First-principles data

When h-BN with C substituting for B at (-1,-1), (0,0) and (1,0) and for N at (-1,-1), (1,-1) and (1,0) is calculated with PBE, the no-phonon line energy is 1.789 eV, the HR factor S is 2.01, the Stark dipole Δμ is 13.5 D and the energy of the triplet above the ground state is 1.41 eV.